We ran r2SCAN+rVV10 on monoclinic C2H8Cl2CoN4S2 [Cc] and found that its effective valence band density of states (300 K) is 1.8e+20 per cm³, its energy separation to the next valence band of the same spin is 0.00 eV and its energy offset to the valence-band maximum of the other spin channel is 0.55 eV.